Computed values

- orthorhombic chromium monoboride: DFT-PBEsol cell volume V 65.07 Å³, number of atoms in the cell 8